Simulation summary

| compound | symmetry | theory | result |
|---|---|---|---|
| Mg5NiRh4 | P4/mmm | r²SCAN | free-carrier plasma frequency 5.69 eV; Fermi-surface rms average of v_F 6.55 ×10⁵ m/s; ρλ 10.4 ×10⁻¹⁶ Ω m²; smallest intraband plasma frequency 4.55 eV; max. plasma freq. 6.19 eV; resistivity × MFP along the best axis 8.50 ×10⁻¹⁶ Ω m² |
| NaSrZn2F8 | I-4 | r²SCAN | free-carrier plasma frequency 0.45 eV; Fermi-surface rms average of v_F 0.38 ×10⁵ m/s; ρλ 99.7 ×10⁻¹⁶ Ω m²; smallest intraband plasma frequency 0.45 eV; max. plasma freq. 0.46 eV; resistivity × MFP along the best axis 91.8 ×10⁻¹⁶ Ω m² |
| CrPd4Ag | Pmmm | r²SCAN | free-carrier plasma frequency 3.65 eV; Fermi-surface rms average of v_F 2.74 ×10⁵ m/s; ρλ 12.9 ×10⁻¹⁶ Ω m²; smallest intraband plasma frequency 3.02 eV; max. plasma freq. 4.05 eV; resistivity × MFP along the best axis 11.0 ×10⁻¹⁶ Ω m² |
| CaSc2AlO | P4/mmm | r²SCAN | free-carrier plasma frequency 2.89 eV; Fermi-surface rms average of v_F 3.45 ×10⁵ m/s; ρλ 20.5 ×10⁻¹⁶ Ω m²; smallest intraband plasma frequency 2.63 eV; max. plasma freq. 3.02 eV; resistivity × MFP along the best axis 18.2 ×10⁻¹⁶ Ω m² |
| FeBr2F2 | Cmmm | r²SCAN+U+rVV10 | free-carrier plasma frequency 3.96 eV; Fermi-surface rms average of v_F 10.3 ×10⁵ m/s; ρλ 32.9 ×10⁻¹⁶ Ω m²; smallest intraband plasma frequency 0.09 eV; max. plasma freq. 6.86 eV; resistivity × MFP along the best axis 11.0 ×10⁻¹⁶ Ω m² |
| ScNi4P3 | P4/mmm | r²SCAN | free-carrier plasma frequency 4.89 eV; Fermi-surface rms average of v_F 4.55 ×10⁵ m/s; ρλ 9.69 ×10⁻¹⁶ Ω m²; smallest intraband plasma frequency 4.65 eV; max. plasma freq. 5.01 eV; resistivity × MFP along the best axis 9.14 ×10⁻¹⁶ Ω m² |
| Nb6Cr5Fe | Immm | r²SCAN | free-carrier plasma frequency 5.33 eV; Fermi-surface rms average of v_F 4.78 ×10⁵ m/s; ρλ 9.32 ×10⁻¹⁶ Ω m²; smallest intraband plasma frequency 5.04 eV; max. plasma freq. 5.84 eV; resistivity × MFP along the best axis 7.70 ×10⁻¹⁶ Ω m² |
| WC-type HfS | - | r²SCAN | free-carrier plasma frequency 1.02 eV; Fermi-surface rms average of v_F 3.44 ×10⁵ m/s; ρλ 202 ×10⁻¹⁶ Ω m²; smallest intraband plasma frequency 0.93 eV; max. plasma freq. 1.19 eV; resistivity × MFP along the best axis 180 ×10⁻¹⁶ Ω m² |
| PdCu2Al4 | I4/mmm | r²SCAN | free-carrier plasma frequency 6.62 eV; Fermi-surface rms average of v_F 11.0 ×10⁵ m/s; ρλ 12.9 ×10⁻¹⁶ Ω m²; smallest intraband plasma frequency 6.57 eV; max. plasma freq. 6.72 eV; resistivity × MFP along the best axis 12.8 ×10⁻¹⁶ Ω m² |
| KNb4O5F | P4/mmm | r²SCAN | free-carrier plasma frequency 2.59 eV; Fermi-surface rms average of v_F 4.34 ×10⁵ m/s; ρλ 34.6 ×10⁻¹⁶ Ω m²; smallest intraband plasma frequency 0.91 eV; max. plasma freq. 3.11 eV; resistivity × MFP along the best axis 24.6 ×10⁻¹⁶ Ω m² |
| Ca3Zn2In3 | Cmcm | r²SCAN | free-carrier plasma frequency 3.63 eV; Fermi-surface rms average of v_F 4.88 ×10⁵ m/s; ρλ 19.8 ×10⁻¹⁶ Ω m²; smallest intraband plasma frequency 2.73 eV; max. plasma freq. 4.56 eV; resistivity × MFP along the best axis 12.1 ×10⁻¹⁶ Ω m² |
| NbVCrFe | F-43m | r²SCAN | free-carrier plasma frequency 4.90 eV; Fermi-surface rms average of v_F 4.18 ×10⁵ m/s; ρλ 9.18 ×10⁻¹⁶ Ω m²; charge-current spin polarization P_j -4 % |